First-principles data

crystal, symmetry, case, theory, Hubbard parameter U of the frontier d bands in the constrained random-phase approximation [eV], cRPA U/W ratio of the frontier d bands, "energy needed to transfer an electron from one ion to another, normalized by its orbitals' broadening from hopping"
AgF2, Pbca, bands: r2scan, constrained RPA (on r²SCAN's bands without spin), 3.1, 1.80, 1.85